- Zr₂BaAs₂ (I4/mmm): PBEsol (remark: without LO-TO splitting) highest optical phonon frequency at Γ 262 cm⁻¹
- Mg2Al4Si5O18 (Cccm), Mg vacancy: r²SCAN with HSE06 band edges (remark: further charges may be stable) unpaired-spin count for q = -1 1, unpaired-spin count for q = -2 0.00
- Er3AlC (Pm-3m): r²SCAN + SOC (remark: The undoped crystal's own electrons and holes change the coefficient by 10 μV/K or more up to 10²⁰ per cm³ at 300 K, up to 10²¹ at 600 K and up to 10²¹ at 900 K, and the second set's often at heavier doping and lower temperature too. Those values, of which some even have their sign reversed, hang on the overlap, and on giving electrons and holes the same relaxation time. r2SCAN can close a real gap. In the DFT code and without spin-orbit coupling, HSE06 gives these bands no gap) intrinsic carrier concentration ni at T = 300 K 1.1e+20 cm^-3, intrinsic carrier concentration ni at T = 600 K 1.9e+20 cm^-3, intrinsic carrier concentration ni at T = 900 K 3.2e+20 cm^-3
- Bi₂ThRa (R3̄m): r²SCAN+rVV10 hole eff. mass (ab plane) 0.34 m_e, m*h,∥c 0.74 m_e
- (221) CuRh₂Ti surface (P4/mmm): r2SCAN E_vac − EF 4.39 eV
- ZrSc₄N₄ (I4/m): r²SCAN+rVV10 enthalpy of formation -1.96 eV/atom
- Ca4CuP3 (P63/mmc): r2SCAN stiffness matrix element C11 96.9 GPa, stiffness matrix element C12 41.9 GPa, stiffness matrix element C13 33.5 GPa, stiffness matrix element C33 66.6 GPa, stiffness matrix element C44 37.1 GPa
- PdNi₃La₂Si₄ (P4̄m2): r2SCAN CIE L* 73, a* value -2, colour coordinate b* 3, CIE 1976 a,b chroma 4